Calculated properties

AM05 gives the Mn-Fe-Al compound MnFe₃Al₆ (Amm2, No. 38) (remark: another spin order may be lower) a net magnetic moment of 1.99 μB per formula unit. HSE gives the In-Mn-Sn compound InMnSn (P4/nmm, No. 129) (remark: other calculations of this phase find no net moment) a total spin moment of 4.18 μB per formula unit. MS-B86bl predicts that the V-Mn compound VMn₂ (C2/m, No. 12) (remark: doubtful; another spin order may be lower) has a total magnetic moment per formula unit of 4.13 μB. HSE12s gives α-HoSF (remark: other calculations of this phase find no net moment) a total spin moment of 4.00 μB/formula unit. r²SCAN gives iron tungsten oxide (Fe₆WO₁₂) (P1, No. 1) a total magnetic moment of 0.00 μB/formula unit. GGA-PBEsol gives URuGa5 (P4/mmm) (remark: not the ground state) a total spin moment of 1.53 μB/formula unit. r²SCAN predicts that tantalum ruthenium boride (TaRuB) (Pmma, No. 51) has a total spin moment per formula unit of 0.00 μB. GGA-PBE predicts that Mg2TeS (Pbam) has a magnetic moment of 0.00 μB per formula unit. r²SCAN predicts that the Sc-Ga-Sn compound Sc₂GaSn₃ (Amm2, No. 38) has a magnetic moment of 0.00 μB per formula unit. r2SCAN+rVV10 predicts that C₉H₄FeN₂O₄ (P2₁/c, No. 14) has a magnetic moment of 0.00 μB per formula unit. r2SCAN+rVV10 gives Ba₄Sb₂O (I4mm, No. 107) a net moment of 0.00 μB per formula unit. r²SCAN gives antifluorite lithium selenide (Fm3̄m, No. 225) a magnetic moment of 0.00 μB/formula unit. r²SCAN gives calcium beryllium oxide (Ca₃BeO) (Pm3̄m, No. 221) a total spin moment per formula unit of 0.00 μB. r²SCAN gives perovskite TlCrO₃ a net magnetic moment of 0.00 μB per formula unit. HSE gives NaMn3AlO8 (R-3m) (remark: the magnetic order is undecided) a net magnetic moment per formula unit of 9.00 μB. r²SCAN predicts that Nb8InSb (P4/m) has a net moment per formula unit of 0.00 μB. r²SCAN gives dysprosium rhodium oxide (DyRhO₃) (Pnma, No. 62) (remark: 4f moments left out) a magnetic moment of 0.00 μB per formula unit. r²SCAN predicts that sodium cobalt zirconium fluoride (NaCoZr₂F₁₁) (C2/m, No. 12) (remark: other calculations of this phase find no net moment) has a magnetic moment of 3.0 μB/formula unit. r2SCAN+rVV10 gives Cs2ZnGeTe4 (C2/c) a total spin moment of 0.00 μB per formula unit. r²SCAN predicts that gallium niobium selenide (GaNb₄Se₈) (R3m, No. 160) (remark: the magnetic order is undecided) has a magnetic moment of 1.00 μB/formula unit. r²SCAN gives Ta12Nb12In7C12 (R3m) a net moment per formula unit of 0.00 μB. r2SCAN+rVV10 gives CaBiO2Cl (Cmcm) a net moment of 0.00 μB per formula unit. r²SCAN gives bismuth iron oxide (Bi₃FeO₇) (Imma, No. 74) a net moment per formula unit of 0.00 μB. HSE12s gives V2Co3Al (P4/mmm) (remark: another spin order may be lower) a magnetic moment per formula unit of 5.19 μB.